{"formula": "Ca2Mn(BO3)2", "sg": "C2/m, monoclinic", "xc": "hybrid DFT (HSE06)", "calculated band gap Eg [eV]": 4.62}
{"formula": "LaSc5O9", "sg": "Cm, monoclinic", "case": "-2.4% [010] uniaxial strain", "xc": "DFT-LDA", "calculated band gap Eg [eV]": 2.94}